First-principles data

## SrBiO2F (space group P21/m, no. 11), at 300 kelvin
r²SCAN results
lattice thermal conductivity κL: 3.0 W m⁻¹ K⁻¹
kL (no isotope scattering): 3.0 W m⁻¹ K⁻¹
lattice thermal conductivity including grain-boundary scattering (100 nm grains): 2.2 W m⁻¹ K⁻¹
lattice thermal diffusivity: 1.6 mm²/s
constant-volume volumetric heat capacity ρc_v: 1.90 MJ/(m³ K)
heat-capacity-weighted anharmonic phonon linewidth as a percentage of frequency: 3.9

## CuInGeS4 (space group I-4), at 300 K
r²SCAN results
lattice thermal conductivity κL: 7.8 W m⁻¹ K⁻¹
kL (no isotope scattering): 7.9 W m⁻¹ K⁻¹
lattice thermal conductivity including grain-boundary scattering (100 nm grains): 3.5 W m⁻¹ K⁻¹
lattice thermal diffusivity: 4.7 mm²/s
constant-volume volumetric heat capacity ρc_v: 1.67 MJ/(m³ K)
heat-capacity-weighted anharmonic phonon linewidth as a percentage of frequency: 1.9

## Ba3Zn2P4 (space group C2/m, no. 12), at 300 kelvin
r²SCAN+rVV10 results
lattice thermal conductivity κL: 2.3 W m⁻¹ K⁻¹
kL (no isotope scattering): 2.3 W m⁻¹ K⁻¹
lattice thermal conductivity including grain-boundary scattering (100 nm grains): 1.6 W m⁻¹ K⁻¹
lattice thermal diffusivity: 1.5 mm²/s
constant-volume volumetric heat capacity ρc_v: 1.53 MJ/(m³ K)
heat-capacity-weighted anharmonic phonon linewidth as a percentage of frequency: 2.5

## alpha-Mg2C3, at 300 kelvin
r²SCAN results
lattice thermal conductivity κL: 29 W m⁻¹ K⁻¹
kL (no isotope scattering): 31 W m⁻¹ K⁻¹
lattice thermal conductivity including grain-boundary scattering (100 nm grains): 17 W m⁻¹ K⁻¹
lattice thermal diffusivity: 13 mm²/s
constant-volume volumetric heat capacity ρc_v: 2.21 MJ/(m³ K)
heat-capacity-weighted anharmonic phonon linewidth as a percentage of frequency: 0.79

## BaSi7P10 (space group P1, no. 1), at 600 kelvin
r²SCAN results
lattice thermal conductivity κL: 2.3 W m⁻¹ K⁻¹
kL (no isotope scattering): 2.3 W m⁻¹ K⁻¹
lattice thermal conductivity including grain-boundary scattering (100 nm grains): 1.6 W m⁻¹ K⁻¹
lattice thermal diffusivity: 1.2 mm²/s
constant-volume volumetric heat capacity ρc_v: 1.90 MJ/(m³ K)
heat-capacity-weighted anharmonic phonon linewidth as a percentage of frequency: 1.5

## CaSnIrO6 (space group P-31c), at 600 K
r²SCAN results
a-axis lattice thermal conductivity: 4.4 W m⁻¹ K⁻¹
lattice thermal conductivity along the b axis: 4.4 W m⁻¹ K⁻¹
lattice thermal conductivity along [001]: 1.9 W m⁻¹ K⁻¹

## BiGaO3 (space group R3c, no. 161), at 300 kelvin
r²SCAN results
a-axis lattice thermal conductivity: 4.0 W m⁻¹ K⁻¹
lattice thermal conductivity along the b axis: 4.0 W m⁻¹ K⁻¹
lattice thermal conductivity along [001]: 4.6 W m⁻¹ K⁻¹

## layered double perovskite La2CuSnO6, at 300 kelvin
r²SCAN results
a-axis lattice thermal conductivity: 3.0 W m⁻¹ K⁻¹
lattice thermal conductivity along the b axis: 3.4 W m⁻¹ K⁻¹
lattice thermal conductivity along [001]: 2.1 W m⁻¹ K⁻¹

## Ga2Te2Se (space group Cc, no. 9), at 600 kelvin
r²SCAN+rVV10 results
lattice thermal conductivity κL: 1.1 W m⁻¹ K⁻¹
kL (no isotope scattering): 1.1 W m⁻¹ K⁻¹
lattice thermal conductivity including grain-boundary scattering (100 nm grains): 0.80 W m⁻¹ K⁻¹
lattice thermal diffusivity: 0.77 mm²/s
constant-volume volumetric heat capacity ρc_v: 1.39 MJ/(m³ K)
heat-capacity-weighted anharmonic phonon linewidth as a percentage of frequency: 3.2

## La4VOSe6 (space group P63mc, no. 186), at 600 kelvin
r²SCAN results
lattice thermal conductivity κL: 0.51 W m⁻¹ K⁻¹
kL (no isotope scattering): 0.52 W m⁻¹ K⁻¹
lattice thermal conductivity including grain-boundary scattering (100 nm grains): 0.49 W m⁻¹ K⁻¹
lattice thermal diffusivity: 0.31 mm²/s
constant-volume volumetric heat capacity ρc_v: 1.67 MJ/(m³ K)
heat-capacity-weighted anharmonic phonon linewidth as a percentage of frequency: 6.6

## CaLa2Se4 (space group P2/m, no. 10), at 300 kelvin
r²SCAN+rVV10 results
lattice thermal conductivity κL: 2.9 W m⁻¹ K⁻¹
kL (no isotope scattering): 3.0 W m⁻¹ K⁻¹
lattice thermal conductivity including grain-boundary scattering (100 nm grains): 2.1 W m⁻¹ K⁻¹
lattice thermal diffusivity: 2.3 mm²/s
constant-volume volumetric heat capacity ρc_v: 1.28 MJ/(m³ K)
heat-capacity-weighted anharmonic phonon linewidth as a percentage of frequency: 1.5

## NaHg2O2I (space group P6222, no. 180), at 300 kelvin
r²SCAN results
a-axis lattice thermal conductivity: 3.1 W m⁻¹ K⁻¹
lattice thermal conductivity along the b axis: 3.1 W m⁻¹ K⁻¹
lattice thermal conductivity along [001]: 1.2 W m⁻¹ K⁻¹

## K2Cd2OSe2 (space group C2/m), at 300 K
r²SCAN+rVV10 results
a-axis lattice thermal conductivity: 1.3 W m⁻¹ K⁻¹
lattice thermal conductivity along the b axis: 1.4 W m⁻¹ K⁻¹
lattice thermal conductivity along [001]: 0.96 W m⁻¹ K⁻¹

## tetragonal ZrOS (space group P4/nmm), at 300 K
r²SCAN results
lattice thermal conductivity κL: 16 W m⁻¹ K⁻¹
kL (no isotope scattering): 17 W m⁻¹ K⁻¹
lattice thermal conductivity including grain-boundary scattering (100 nm grains): 11 W m⁻¹ K⁻¹
lattice thermal diffusivity: 6.6 mm²/s
constant-volume volumetric heat capacity ρc_v: 2.45 MJ/(m³ K)
heat-capacity-weighted anharmonic phonon linewidth as a percentage of frequency: 0.94

## CaFe2O4-type CaGa2O4, at 600 kelvin
r²SCAN results
lattice thermal conductivity κL: 4.1 W m⁻¹ K⁻¹
kL (no isotope scattering): 4.1 W m⁻¹ K⁻¹
lattice thermal conductivity including grain-boundary scattering (100 nm grains): 3.6 W m⁻¹ K⁻¹
lattice thermal diffusivity: 1.1 mm²/s
constant-volume volumetric heat capacity ρc_v: 3.76 MJ/(m³ K)
heat-capacity-weighted anharmonic phonon linewidth as a percentage of frequency: 4.9

## CdBeSe2 (space group Pna21, no. 33), at 300 kelvin
r²SCAN results
a-axis lattice thermal conductivity: 6.1 W m⁻¹ K⁻¹
lattice thermal conductivity along the b axis: 7.1 W m⁻¹ K⁻¹
lattice thermal conductivity along [001]: 6.7 W m⁻¹ K⁻¹

## Ca3Zn3Te2O12 garnet, at 600 kelvin
r²SCAN results
lattice thermal conductivity κL: 2.4 W m⁻¹ K⁻¹
kL (no isotope scattering): 2.5 W m⁻¹ K⁻¹
lattice thermal conductivity including grain-boundary scattering (100 nm grains): 1.9 W m⁻¹ K⁻¹
lattice thermal diffusivity: 0.79 mm²/s
constant-volume volumetric heat capacity ρc_v: 3.09 MJ/(m³ K)
heat-capacity-weighted anharmonic phonon linewidth as a percentage of frequency: 4.6

## CaAl2O4 (space group P21/m, no. 11), at 300 kelvin
r²SCAN results
a-axis lattice thermal conductivity: 22 W m⁻¹ K⁻¹
lattice thermal conductivity along the b axis: 16 W m⁻¹ K⁻¹
lattice thermal conductivity along [001]: 12 W m⁻¹ K⁻¹

## La2O2(SeO4) (space group C2/c), at 600 K
r²SCAN results
lattice thermal conductivity κL: 2.0 W m⁻¹ K⁻¹
kL (no isotope scattering): 2.0 W m⁻¹ K⁻¹
lattice thermal conductivity including grain-boundary scattering (100 nm grains): 1.8 W m⁻¹ K⁻¹
lattice thermal diffusivity: 0.76 mm²/s
constant-volume volumetric heat capacity ρc_v: 2.66 MJ/(m³ K)
heat-capacity-weighted anharmonic phonon linewidth as a percentage of frequency: 4.6

## Sc2WO6 (space group P321, no. 150), at 600 kelvin
r²SCAN results
a-axis lattice thermal conductivity: 2.5 W m⁻¹ K⁻¹
lattice thermal conductivity along the b axis: 2.5 W m⁻¹ K⁻¹
lattice thermal conductivity along [001]: 2.4 W m⁻¹ K⁻¹

## warwickite-type MgGaO(BO3), at 600 kelvin
r²SCAN results
a-axis lattice thermal conductivity: 3.4 W m⁻¹ K⁻¹
lattice thermal conductivity along the b axis: 5.3 W m⁻¹ K⁻¹
lattice thermal conductivity along [001]: 3.9 W m⁻¹ K⁻¹

## Na2Y2O(BO3)2 (space group P21/c, no. 14), at 300 kelvin
r²SCAN results
lattice thermal conductivity κL: 1.4 W m⁻¹ K⁻¹
kL (no isotope scattering): 1.5 W m⁻¹ K⁻¹
lattice thermal conductivity including grain-boundary scattering (100 nm grains): 1.3 W m⁻¹ K⁻¹
lattice thermal diffusivity: 0.57 mm²/s
constant-volume volumetric heat capacity ρc_v: 2.55 MJ/(m³ K)

## hexagonal Mn3Ge (space group P63/mmc, no. 194), at 600 kelvin
r²SCAN results
remark: metallic, and in good metals electrons carry most of the heat; the lattice part leaves out scattering by electrons, so may be too high
lattice thermal conductivity κL: 4.8 W m⁻¹ K⁻¹
kL (no isotope scattering): 4.9 W m⁻¹ K⁻¹
lattice thermal conductivity including grain-boundary scattering (100 nm grains): 4.5 W m⁻¹ K⁻¹
lattice thermal diffusivity: 1.6 mm²/s
constant-volume volumetric heat capacity ρc_v: 2.99 MJ/(m³ K)
heat-capacity-weighted anharmonic phonon linewidth as a percentage of frequency: 2.3

## Ba2Sr(BO3)2 (space group C2/m, no. 12), at 300 kelvin
r²SCAN results
lattice thermal conductivity κL: 1.9 W m⁻¹ K⁻¹
kL (no isotope scattering): 1.9 W m⁻¹ K⁻¹
lattice thermal conductivity including grain-boundary scattering (100 nm grains): 1.5 W m⁻¹ K⁻¹
lattice thermal diffusivity: 0.95 mm²/s
constant-volume volumetric heat capacity ρc_v: 2.00 MJ/(m³ K)
heat-capacity-weighted anharmonic phonon linewidth as a percentage of frequency: 4.5